formula & space group & system & functional & remark & result \\
\hline
Cs$_{2}$LiHSe & Amm2 & - & r2SCAN+rVV10 & - & energy above the convex hull 65 meV/atom; cohesive energy (E$_{coh}$) 2.56 eV per atom; ρ 3.69 g cm⁻³ \\
MgZr2O5 & Cmcm & electrons & HSE06 + SOC & - & Seebeck coefficient at 600 K and a carrier concentration of 1e+18 cm⁻³ -677 μV/K; Seebeck coefficient at 600 K and a carrier concentration of 1e+19 cm⁻³ -479 μV/K; Seebeck coefficient at 600 K and a carrier concentration of 1e+20 cm⁻³ -284 μV/K; Seebeck coefficient at 600 K and a carrier concentration of 1e+21 cm⁻³ -112 μV/K \\
V$_{2}$MoTe$_{6}$ & C2/m & -2.25% strain applied along the [010] axis & rVV10 & - & minimum optical phonon frequency ω$_{min}$ at the Γ point (imaginary modes negative) 53.07 1/cm \\
YH$_{3}$ (yttrium(III) hydride) & P6$_{3}$cm & - & r2SCAN meta-GGA & - & closest H–H contact distance 2.13 Å; d$_{NN}$(Y–H) 2.13 Å \\
RuRhAl$_{4}$ & Cmmm & - & SevenNet-l3i5 (machine-learned potential) & - & mean atomic volume 14.2 Å^3/atom \\
Ta$_{2}$W$_{2}$Ir & I4/mmm & - & vdW-DF3-opt2 & - & E$_{form}$ -0.21 eV per atom \\
Rh3InSnSe2 & R-3m & holes & r2SCAN + SOC & The undoped crystal's own electrons and holes change the coefficient by 10 μV/K or more up to 10²⁰ per cm³ at 300 K, up to 10²¹ at 600 K and up to 10²¹ at 900 K, and the second set's often at heavier doping and lower temperature too. Those values, of which some even have their sign reversed, hang on the overlap, and on giving electrons and holes the same relaxation time. r2SCAN can close a real gap. HSE06 gives these bands no gap & max. power factor/τ (T = 300 K) 2.9 ×10¹⁰ W/(m K² s); max. power factor/τ (T = 600 K) 6.1 ×10¹⁰ W/(m K² s); max. power factor/τ (T = 900 K) 7.7 ×10¹⁰ W/(m K² s) \\
YPd$_{14}$Sb & P4/mmm & - & r2SCAN meta-GGA & - & bulk resistivity times mean free path along the axis where the product is largest 15.7 ×10⁻¹⁶ Ω m² \\
ScCoSn & P$\bar{6}$2m & - & r2SCAN + SOC & - & orbital moment per Sc atom (M ∥ c) -0.001 μB \\
ScFeC2 & P4/nmm & - & r2SCAN meta-GGA & - & absorption cross section per particle volume (C$_{abs}$/V) for a small sphere immersed in water, 400 to 700 nm 16 μm²/μm³; absorption cross section per particle volume (C$_{abs}$/V) for a small sphere immersed in water, 700 to 1350 nm 5.5 μm²/μm³ \\
Ba$_{4}$SiSb$_{4}$ & P4$_{2}$/nmc & - & r2SCAN+rVV10 & - & m*$_{DOS}$ (electrons) 0.91 mₑ; N$_{c}$ at 300 K 2.2e+19 cm⁻³; ΔE to next CB 0.32 eV; effective mass of holes 0.70 mₑ; valence-band density-of-states effective mass 1.4 mₑ; effective density of states in the valence band at 300 K 4.2e+19 cm⁻³ \\
Y$_{4}$SnAsS$_{2}$ & Imma & - & r2SCAN meta-GGA & - & mean atomic volume 24.4 Å^3/atom \\
La2O & R-3m & - & rev-vdW-DF2 & - & E$_{form}$ -1.82 eV per atom \\
VNi2Ru & P4/mmm & - & r2SCAN meta-GGA & - & closest Ni–Ni contact distance 2.49 Å; d$_{NN}$(V–Ru) 2.49 Å \\
CaAl$_{2}$Si$_{2}$O$_{8}$ (CAS2) & P2$_{1}$ & - & r2SCAN meta-GGA & signs depend on the cell's orientation & optical-phonon contribution to the Pockels tensor element r$_{32}$ -0.42 pm/V; optical-phonon contribution to the Pockels tensor element r$_{61}$ 0.27 pm/V; optical-phonon contribution to the Pockels tensor element r$_{22}$ 0.26 pm/V; optical-phonon contribution to the Pockels tensor element r$_{43}$ -0.10 pm/V; optical-phonon contribution to the Pockels tensor element r$_{52}$ -0.14 pm/V; optical-phonon contribution to the Pockels tensor element r$_{63}$ -0.10 pm/V \\
Ba2MgPd2 & C2/m & - & r2SCAN meta-GGA & - & E$_{form}$ -0.53 eV per atom \\